Ni8BAs2 [C2/m] by r2SCAN → electrons per atom (filled shells, As 4p) 3.8, band centre from the Fermi level (filled shells, As 4p) -5.75 eV
Sn3PSe2 [I4/mmm, #139] by r2SCAN+rVV10 → electrons per atom (filled shells, Sn 5s) 1.8, band centre from the Fermi level (filled shells, Sn 5s) -6.19 eV, electrons per atom (filled shells, Sn 5p) 1.9, electrons per atom (filled shells, P 3p) 3.7, band centre from the Fermi level (filled shells, P 3p) -3.16 eV, electrons per atom (filled shells, Se 4p) 4.5
C10H10Br6N2O2U [P-1] by r2SCAN+rVV10 → electrons per atom (filled shells, Br 4p) 5.3, band centre from the valence band top (filled shells, Br 4p) -0.96 eV
AgTaWO6 [R3, #146] by r2SCAN → electrons per atom (filled shells, Ag 4d) 9.9, band centre from the valence band top (filled shells, Ag 4d) -1.19 eV, electrons per atom (filled shells, Ta 5d) 2.3, band centre from the valence band top (filled shells, Ta 5d) -4.37 eV, electrons per atom (filled shells, W 5d) 3.0, band centre from the valence band top (filled shells, W 5d) -5.04 eV
Ca5Bi2As2 [Cmce, #64] by r2SCAN+rVV10 → electrons per atom (filled shells, Bi 6s) 1.9, band centre from the Fermi level (filled shells, Bi 6s) -10.19 eV, electrons per atom (filled shells, Bi 6p) 4.4, band centre from the Fermi level (filled shells, Bi 6p) -1.49 eV, electrons per atom (filled shells, As 4s) 1.8, band centre from the Fermi level (filled shells, As 4s) -9.76 eV
BaIrGe3 [I4mm, #107] by r2SCAN → electrons per atom (filled shells, Ge 4p) 2.8, band centre from the Fermi level (filled shells, Ge 4p) -3.09 eV
Ba2(HF)3(AsF6)(BF4)2F [P63/mmc, #194] by r2SCAN → electrons per atom (filled shells, Ba 5p) 6.0, band centre from the valence band top (filled shells, Ba 5p) -8.24 eV, electrons per atom (filled shells, B 2p) 0.8, band centre from the valence band top (filled shells, B 2p) -3.98 eV, electrons per atom (filled shells, As 4s) 0.6, band centre from the valence band top (filled shells, As 4s) -8.92 eV
Cs8Sb2Po [Immm, #71] by r2SCAN+rVV10 → electrons per atom (filled shells, Po 6p) 5.3, band centre from the valence band top (filled shells, Po 6p) -1.85 eV
Sc2Ag3Sn3 [Pmmm] by r2SCAN → electrons per atom (filled shells, Sn 5p) 3.0, band centre from the Fermi level (filled shells, Sn 5p) -3.05 eV
C11H14BCoF4 [Cc] by r2SCAN+rVV10 → electrons per atom (filled shells, Co 3d) 7.5, band centre from the valence band top (filled shells, Co 3d) -0.96 eV, electrons per atom (filled shells, B 2p) 0.8, band centre from the valence band top (filled shells, B 2p) -6.45 eV, electrons per atom (filled shells, C 2p) 2.9, band centre from the valence band top (filled shells, C 2p) -4.39 eV
tetradymite-type Sb2Te2Se [R-3m] by r2SCAN+rVV10 → electrons per atom (filled shells, Sb 5s) 1.9, band centre from the valence band top (filled shells, Sb 5s) -9.04 eV, electrons per atom (filled shells, Sb 5p) 2.7, electrons per atom (filled shells, Te 5s) 1.9, band centre from the valence band top (filled shells, Te 5s) -11.40 eV, electrons per atom (filled shells, Te 5p) 4.2
Y3Sn2Si2 [C2/m, #12] by r2SCAN → electrons per atom (filled shells, Y 4d) 2.2, band centre from the Fermi level (filled shells, Y 4d) -2.23 eV, electrons per atom (filled shells, Sn 5s) 1.3, band centre from the Fermi level (filled shells, Sn 5s) -7.79 eV, electrons per atom (filled shells, Sn 5p) 2.9, band centre from the Fermi level (filled shells, Sn 5p) -2.68 eV
Ba2Pd5Sn4 [Fmmm, #69] by r2SCAN → electrons per atom (filled shells, Ba 5p) 6.0, band centre from the Fermi level (filled shells, Ba 5p) -14.03 eV, electrons per atom (filled shells, Pd 4d) 9.4, band centre from the Fermi level (filled shells, Pd 4d) -3.15 eV, electrons per atom (filled shells, Sn 5s) 1.5, band centre from the Fermi level (filled shells, Sn 5s) -7.67 eV
CaPd3Pt2 [P6/mmm, #191] by r2SCAN → electrons per atom (filled shells, Pd 4d) 9.3, band centre from the Fermi level (filled shells, Pd 4d) -2.82 eV, electrons per atom (filled shells, Pt 5d) 9.1, band centre from the Fermi level (filled shells, Pt 5d) -2.64 eV
La2Cu4InAl3 [P-4m2, #115] by r2SCAN → electrons per atom (filled shells, La 5d) 2.2, band centre from the Fermi level (filled shells, La 5d) -2.07 eV, electrons per atom (filled shells, La 4f) 0.1, band centre from the Fermi level (filled shells, La 4f) -1.66 eV, electrons per atom (filled shells, Cu 3d) 9.7, band centre from the Fermi level (filled shells, Cu 3d) -3.23 eV
CdZn4Se4S [Imm2, #44] by r2SCAN → electrons per atom (filled shells, S 3p) 5.2, band centre from the valence band top (filled shells, S 3p) -2.61 eV